We ran r2SCAN+rVV10 on orthorhombic Sr₅Sn₂Sb₆ (space group Pbam, #55) and found that its electric field gradient (EFG) Vzz at tin nuclei is -3.12 ×10²¹ V/m² and its ηQ(Sn) is 0.47.
When rhombohedral YSc₂Mg₉ (space group R-3m, #166) is calculated with r2SCAN, the electric field gradient (EFG) Vzz at yttrium nuclei is 0.21 ×10²¹ V/m², the ηQ(Y) is 0.00, the electric field gradient (EFG) Vzz at scandium nuclei is 0.79 ×10²¹ V/m², the ηQ(Sc) is 0.00, the magnitude of the Sc quadrupole coupling constant is 4.19 MHz and the highest ν_NQR(Sc) is 0.897 MHz.
When tetragonal LaRhAsO (space group P4/nmm, #129) is calculated with r2SCAN, the electric field gradient (EFG) Vzz at lanthanum nuclei is 5.57 ×10²¹ V/m², the ηQ(La) is 0.00, the magnitude of the La quadrupole coupling constant is 27.8 MHz, the highest ν_NQR(La) is 5.95 MHz, the electric field gradient (EFG) Vzz at rhodium nuclei is 1.38 ×10²¹ V/m² and the ηQ(Rh) is 0.00.
When triclinic C₁₁H₁₆N₄O₂S (space group P-1, #2) is calculated with r2SCAN+rVV10, the electric field gradient (EFG) Vzz at sulfur nuclei is -24.5 ×10²¹ V/m², the ηQ(S) is 0.76, the magnitude of the S quadrupole coupling constant is 41.1 MHz and the highest ν_NQR(S) is 22.5 MHz.
When monoclinic Na₃Ca₂ZrO₆ (space group C2/m, #12) is calculated with r2SCAN, the electric field gradient (EFG) Vzz at calcium nuclei is 3.05 ×10²¹ V/m², the ηQ(Ca) is 0.10, the magnitude of the Ca quadrupole coupling constant is 3.01 MHz, the highest ν_NQR(Ca) is 0.643 MHz, the electric field gradient (EFG) Vzz at zirconium nuclei is 3.55 ×10²¹ V/m² and the ηQ(Zr) is 0.25.
When monoclinic YCuSnSe₃ (space group P2₁/m, #11) is calculated with r2SCAN+rVV10, the electric field gradient (EFG) Vzz at yttrium nuclei is -1.49 ×10²¹ V/m², the ηQ(Y) is 0.21, the electric field gradient (EFG) Vzz at copper nuclei is 1.65 ×10²¹ V/m², the ηQ(Cu) is 0.05, the magnitude of the Cu quadrupole coupling constant is 8.77 MHz and the highest ν_NQR(Cu) is 4.39 MHz.
When BiIrO4 (space group C2/c) is calculated with r2SCAN, the electric field gradient (EFG) Vzz at bismuth nuclei is -42.8 ×10²¹ V/m², the ηQ(Bi) is 0.43, the magnitude of the Bi quadrupole coupling constant is 437 MHz and the highest ν_NQR(Bi) is 71.7 MHz.
When MgZn10In (space group Pmmm) is calculated with r2SCAN, the electric field gradient (EFG) Vzz at magnesium nuclei is 0.63 ×10²¹ V/m², the ηQ(Mg) is 0.15, the magnitude of the Mg quadrupole coupling constant is 3.02 MHz, the highest ν_NQR(Mg) is 0.903 MHz, the electric field gradient (EFG) Vzz at indium nuclei is 4.74 ×10²¹ V/m² and the ηQ(In) is 0.12.
When orthorhombic SmPS (space group Pnma, #62) is calculated with r2SCAN, the electric field gradient (EFG) Vzz at phosphorus nuclei is -11.2 ×10²¹ V/m² and the ηQ(P) is 0.64.
We ran r2SCAN on LiClO4·H2O (space group C2/c) and found that its electric field gradient (EFG) Vzz at chlorine nuclei is -0.75 ×10²¹ V/m², its ηQ(Cl) is 0.25, its magnitude of the Cl quadrupole coupling constant is 1.48 MHz and its highest ν_NQR(Cl) is 0.746 MHz.
When tetragonal Rb₂PdBr₄Cl₂ (space group I4/mmm, #139) is calculated with r2SCAN+rVV10, the electric field gradient (EFG) Vzz at rubidium nuclei is -0.35 ×10²¹ V/m², the ηQ(Rb) is 0.00, the magnitude of the Rb quadrupole coupling constant is 1.13 MHz, the highest ν_NQR(Rb) is 0.566 MHz, the electric field gradient (EFG) Vzz at bromine nuclei is 55.9 ×10²¹ V/m² and the ηQ(Br) is 0.00.
When tetragonal CaYRh (space group I4mm, #107) is calculated with r2SCAN+rVV10, the electric field gradient (EFG) Vzz at calcium nuclei is -1.39 ×10²¹ V/m², the ηQ(Ca) is 0.00, the magnitude of the Ca quadrupole coupling constant is 1.38 MHz, the highest ν_NQR(Ca) is 0.295 MHz and the ηQ(Rh) is 0.00.
When orthorhombic Sc₃Ag (space group Imma, #74) is calculated with r2SCAN, the electric field gradient (EFG) Vzz at silver nuclei is 5.16 ×10²¹ V/m² and the ηQ(Ag) is 0.55.
We ran r2SCAN+rVV10 on monoclinic TlNiS (space group P2₁/c, #14) and found that its electric field gradient (EFG) Vzz at sulfur nuclei is -5.03 ×10²¹ V/m², its ηQ(S) is 0.71, its magnitude of the S quadrupole coupling constant is 8.44 MHz and its highest ν_NQR(S) is 4.56 MHz.
When Au10Zn2Bi (space group Fmmm) is calculated with r2SCAN, the electric field gradient (EFG) Vzz at zinc nuclei is 5.47 ×10²¹ V/m², the ηQ(Zn) is 0.41, the magnitude of the Zn quadrupole coupling constant is 16.1 MHz, the highest ν_NQR(Zn) is 4.69 MHz, the electric field gradient (EFG) Vzz at bismuth nuclei is 22.4 ×10²¹ V/m² and the ηQ(Bi) is 0.81.
We ran r2SCAN on tetragonal Y₂AuAl₈ (space group P4/mmm, #123) and found that its electric field gradient (EFG) Vzz at yttrium nuclei is 0.66 ×10²¹ V/m² and its ηQ(Y) is 0.00.